Calculated properties

r²SCAN+rVV10 predicts that Hf₂Te (C2/m) has a volume of the unit cell (Z = 8) of 570.5 Å³.

r2SCAN meta-GGA gives PdCaN (P4/mmm) a volume of the unit cell of 48.79 Å³ and a number of formula units Z of 1.

vdW-DF-C09 predicts that MgNi₂La (R-3m) has a unit cell volume (hexagonal axes, 12 atoms) of 222.2 Å³.

TM gives ordered Mg₀.₅Zn₀.₅Te (P-4m2) a volume of the conventional unit cell of 121.6 Å³ and a number of atoms in the cell of 4.

MACE-MPA-0 (machine-learned potential) gives Al₂InScO₆ (Cm) a unit cell volume of 235.6 Å³, a number of atoms in the cell of 20 and a volume per atom of 11.78 Å³.

r2SCAN meta-GGA gives CuLi₅Se₃ (C2/c) a conventional cell volume (Z = 4) of 622.8 Å³.

r2SCAN meta-GGA predicts that Hg₃YCs₂F₁₂ (R-3m) has a unit cell volume (hexagonal axes, 54 atoms) of 1187 Å³.

r²SCAN+rVV10 predicts that Rb₄FrBr₅ (Immm) has a conventional cell volume (Z = 2) of 843.8 Å³.